Computed values

We ran r2SCAN on CaV2O6 (space group No. 31) and found that its calculated smallest direct band-gap energy Eg,dir is 2.84 eV.
When the cubic Pd3Sn(110)/cubic BAs(110) interface is calculated with r2SCAN+rVV10 (remark: this method failed a lab check: work of separation), the interface separation energy is 2.31 J/m^2.
We ran r2SCAN+rVV10 on SnSbSe4 (space group No. 12) and found that its elastic modulus c46 is 2.0 GPa.
We ran HSE06 on the (0001) surface of SrZr4(PO4)6 (space group R-3) (ending in Zr over 3 O, from the bulk band edges) and found that its E_vac − E_CBM is 3.09 eV.
When YAg3Sb2 (space group No. 164) is calculated with PBEsol+SOC, the density of states within about 0.2 eV of the Fermi energy is 0.119 states/eV per atom.
We ran a dielectric-dependent hybrid+SOC on β-Ga2O3/β-Al0.75Ga1.25O3 on β-Al0.5Ga1.5O3(001) (remark: this method failed a lab check: barrier for holes) and found that its valence-band offset (β-Ga2O3 minus β-Al0.75Ga1.25O3) is 0.052 eV.
When ZnIn (space group No. 194) is calculated with r2SCAN, the C_abs/V of a small sphere in water (400–700 nm) is 5.7 μm²/μm³ and the C_abs/V of a small sphere in water (700–1350 nm) is 1.6 μm²/μm³.
We ran vdW-DF-cx on GeAs2 (space group No. 55) and found that its sliding energy barrier is 5.11 meV/Å^2 and its interlayer slip barrier (harder-to-shear interface if there are two) is 5.11 meV/Å^2.